Computed values

compound  space group  theory  result
K4Mg4Sb3P  I4mm  PET-OMAD-S (machine-learned potential)  unit-cell volume 710.8 Å³; number of formula units Z 2
Fr2CaBr2Cl2  I4/mmm  r2SCAN+rVV10  conventional cell volume 528.8 Å³; number of atoms in the cell 14
rucklidgeite (PbBi2Te4)  R-3m  r2SCAN+rVV10  unit cell volume (hexagonal axes, Z = 3) 740.9 Å³
CaVSe3  Pnma  r²SCAN  volume of the unit cell 440.7 Å³; number of atoms in the cell 20